DFT results

Within HSE, La2Si3O9 [P63/m] is found to have a calculated band gap of 6.11 eV.